With HSE06 hybrid DFT, we obtain for a sheet of chromium(III) oxide chloride (in-plane uniaxial ε = -0.5%, ⊥ shortest lattice translation) an ionization energy of 7.63 eV.
Calculations on CaRhAs2 (#62) with anisotropic Eliashberg theory in r2SCAN yield a r2SCAN superconducting critical temperature from the anisotropic Eliashberg equations of 0.5 K.